First-principles data

Calculations on Pb6ZrTe8 (space group Fm-3m) with r2SCAN+rVV10 yield a net moment of 0.00 μB/formula unit.

With SCAN, we obtain for MgCoNi2N (space group P4/mmm) (remark: another spin order may be lower) a net magnetic moment per formula unit of 1.94 μB.

Calculations on CaCd2Sb2 (space group P-3m1) with r2SCAN+rVV10 yield a total magnetic moment of 0.00 μB/formula unit.

With HSE06+D3, we obtain for Tl3CuTeSe (space group I213) a magnetic moment of 0.00 μB per formula unit.

Calculations on Ti3VIn2 (space group Amm2) with rSCAN (remark: doubtful) yield a magnetic moment of 0.30 μB/formula unit.

Calculations on GeCr2SiTe6 (space group R3) with r2SCAN+rVV10 (remark: another spin order may be lower) yield a total spin moment of 6.0 μB per formula unit.

Calculations on MoV3O8 (space group P2/m) with r2SCAN+rVV10 (remark: another spin order may be lower) yield a total spin moment of 4.08 μB/formula unit.

Calculations on CrFeRh6 (space group P4/mmm) with r2SCAN meta-GGA yield a net magnetic moment of 2.26 μB per formula unit.

Calculations on TiCuAl (space group Imma) with optB88-vdW yield a net moment of 0.90 μB per formula unit.

Calculations on Be2SeS (space group R3m) with r2SCAN meta-GGA yield a magnetic moment of 0.00 μB/formula unit.

Calculations on C3H8Cl5N2NaO2Os (space group P-1) with r2SCAN+rVV10 yield a net magnetic moment of 0.00 μB per formula unit.

Calculations on ScZr (space group P-6m2) with r2SCAN meta-GGA yield a magnetic moment of 0.29 μB per formula unit.